DFT results

Calculations on triclinic Mg₃ZnSn₂Si₂O₁₂ (P1, #1) with r2SCAN yield a unit cell volume (20 atoms) of 222.7 Å³.
With r2SCAN, we obtain for hexagonal TiTaN₂ (P6₃/mmc, #194) a unit cell volume (8 atoms) of 80.48 Å³.
Calculations on tetragonal CaSnZr₂O₆ (P4/mmm, #123) with PBE yield a unit cell volume of 143.3 Å³ and a number of atoms in the cell of 10.
With PBEsol+D3(BJ), we obtain for Ca2MgO3 (P-3m1) a unit cell volume of 71.49 Å³ and a number of formula units Z of 1.
With r2SCAN+rVV10, we obtain for Rb2AgF5 (P4/mmm) a unit cell volume (8 atoms) of 151.2 Å³ and a volume per atom of 18.90 Å³.
With MS-B86bl, we obtain for hexagonal Hf₃Co₂Li₃ (P6̄2m, #189) a unit cell volume (Z = 1) of 133.5 Å³.
With r2SCAN+U, we obtain for tetragonal Li₂FeF₄ (P4/mmm, #123) a unit cell volume (Z = 1) of 118.0 Å³ and a volume per atom of 16.85 Å³.
Calculations on HfPtS4 (C2/m) with PET-MAD-S 1.6+D3(BJ) (machine-learned potential) yield a unit cell volume of 497.5 Å³, a number of formula units Z of 4 and a volume per atom of 20.73 Å³.